First-principles data

crystal & space group & functional & result \\
\hline
Bi7CoAl8(BO3)16 & C2 & DFT (r2SCAN) & conventional cell volume 2157 Å³; number of formula units Z 2 \\
Ti$_{3}$SeS$_{5}$ & #157 & HSE06+D3(BJ) & conventional cell volume (9 atoms) 164.9 Å³ \\
Cs$_{2}$La$_{6}$Ge$_{5}$Se$_{7}$ & #1 & DFT (r2SCAN) & conventional cell volume 661.0 Å³; number of formula units Z 1; volume per atom 33.05 Å³ \\
GaAsSe$_{3}$ & #36 & rev-vdW-DF2 & conventional cell volume 496.0 Å³; number of atoms in the cell 20 \\
3R β-CuCNS & #160 & DFT (PBEsol) & conventional cell volume (hexagonal axes) 199.7 Å³; number of atoms in the cell 12 \\
La2Ni6B & R-3m & DFT (r2SCAN) & conventional cell volume (hexagonal axes) 381.5 Å³; number of atoms in the cell 27 \\
TmErCo$_{2}$As$_{2}$ & #194 & DFT (PBE) & conventional cell volume (12 atoms) 213.8 Å³ \\
NaGaPH & #36 & DFT (PBEsol) & conventional cell volume (Z = 4) 271.0 Å³ \\
Ba$_{3}$Cu$_{9}$Zn$_{2}$ & #71 & DFT (r2SCAN) & conventional cell volume (Z = 2) 553.6 Å³; volume per atom 19.77 Å³ \\
Ge5Sn & P-3m1 & DFT (PBEsol) & conventional cell volume 296.7 Å³; number of atoms in the cell 12 \\
LaCr$_{3}$As$_{3}$ & #11 & r2SCAN+rVV10 & conventional cell volume (14 atoms) 281.0 Å³; volume per atom 20.07 Å³ \\
BeIn$_{2}$S$_{4}$ & #227 & r2SCANh & conventional cell volume (Z = 8) 1105 Å³ \\